Calculated properties

## trigonal Li2GeF6 (lithium hexafluorogermanate) (P321)
DFT-r2SCAN results
1D u_rms(Li) at 0 K: 0.091 Å
1D u_rms(Ge) at 0 K: 0.038 Å
1D u_rms(F) at 0 K: 0.062 Å

## monoclinic LuNiO3 (lutetium nickelate) (P21/c)
r2SCAN+U results
1D u_rms(Lu) at 0 K: 0.030 Å
1D u_rms(Ni) at 0 K: 0.034 Å
1D u_rms(O) at 0 K: 0.053 Å

## cubic Laves phase TiCr2
DFT-r2SCAN results
1D u_rms(Ti) at 0 K: 0.040 Å
1D u_rms(Cr) at 0 K: 0.038 Å

## trigonal Cs3As2Cl9 (P-3m1)
r2SCAN+rVV10 results
1D u_rms(Cs) at 0 K: 0.051 Å
1D u_rms(As) at 0 K: 0.047 Å
1D u_rms(Cl) at 0 K: 0.066 Å

## tetragonal GdOCl (gadolinium oxide chloride) (P4/nmm)
DFT-r2SCAN results
1D u_rms(Gd) at 0 K: 0.032 Å
1D u_rms(O) at 0 K: 0.053 Å
1D u_rms(Cl) at 0 K: 0.057 Å

## NiB (Cmcm)
DFT-r2SCAN results
1D u_rms(Ni) at 0 K: 0.039 Å
1D u_rms(B) at 0 K: 0.055 Å

## orthorhombic K2NaAlO3 (Cmme)
DFT-r2SCAN results
1D u_rms(K) at 0 K: 0.059 Å
1D u_rms(Na) at 0 K: 0.062 Å
1D u_rms(Al) at 0 K: 0.044 Å
1D u_rms(O) at 0 K: 0.062 Å

## orthorhombic AlCrSe3 (Pnma)
DFT-r2SCAN results
1D u_rms(Al) at 0 K: 0.052 Å
1D u_rms(Cr) at 0 K: 0.043 Å
1D u_rms(Se) at 0 K: 0.043 Å

## monoclinic LiCa2SiN3 (P21/c)
DFT-r2SCAN results
1D u_rms(Li) at 0 K: 0.083 Å
1D u_rms(Ca) at 0 K: 0.049 Å
1D u_rms(Si) at 0 K: 0.042 Å
1D u_rms(N) at 0 K: 0.058 Å

## tetragonal Cs3CdCl5 (I4/mcm)
r2SCAN+rVV10 results
1D u_rms(Cs) at 0 K: 0.052 Å
1D u_rms(Cd) at 0 K: 0.049 Å
1D u_rms(Cl) at 0 K: 0.073 Å

## monoclinic OsSbTe (P21/c)
DFT-r2SCAN results
1D u_rms(Os) at 0 K: 0.026 Å
1D u_rms(Sb) at 0 K: 0.032 Å
1D u_rms(Te) at 0 K: 0.030 Å

## Fe2P-type dimanganese phosphide
DFT-r2SCAN results
1D u_rms(Mn) at 0 K: 0.041 Å
1D u_rms(P) at 0 K: 0.045 Å

## alpha-Y2Si2O7 (P-1)
DFT-r2SCAN results
1D u_rms(Y) at 0 K: 0.037 Å
1D u_rms(Si) at 0 K: 0.040 Å
1D u_rms(O) at 0 K: 0.056 Å

## triclinic PrMnGeO5 (P-1)
r2SCAN+U results
1D u_rms(Pr) at 0 K: 0.033 Å
1D u_rms(Mn) at 0 K: 0.038 Å
1D u_rms(Ge) at 0 K: 0.035 Å
1D u_rms(O) at 0 K: 0.056 Å

## orthorhombic ScPdGa (Pnma)
DFT-r2SCAN results
1D u_rms(Sc) at 0 K: 0.049 Å
1D u_rms(Pd) at 0 K: 0.041 Å
1D u_rms(Ga) at 0 K: 0.045 Å

## monoclinic Lu2O3 (C2/m)
DFT-r2SCAN results
1D u_rms(Lu) at 0 K: 0.030 Å
1D u_rms(O) at 0 K: 0.054 Å